Simulation summary

1. BaBiF6 (P-1): r2SCAN+rVV10 cell volume (Z = 4) 466.2 Å³, volume per atom 14.57 Å³
2. löllingite (FeAs2): LDA volume of the unit cell (6 atoms) 86.32 Å³
3. ErPd2In (Fm-3m): CHGNet 0.3.0 (machine-learned potential) unit-cell volume 310.4 Å³, number of atoms in the cell 16
4. Sr2TaO2S2 (Imm2): PBE cell volume V (Z = 2) 279.4 Å³
5. TiWCu (P4/nmm): r²SCAN cell volume V (Z = 2) 87.48 Å³
6. LaFe9Si4 (I4/mcm): r²SCAN cell volume V 757.1 Å³, number of atoms in the cell 56
7. NbOCl2 (C2): r2SCAN+D4 volume of the conventional unit cell 328.8 Å³, number of atoms in the cell 16, volume per atom 20.55 Å³
8. Rb2MgCl4 (I4/mmm): r²SCAN unit-cell volume 404.6 Å³, number of atoms in the cell 14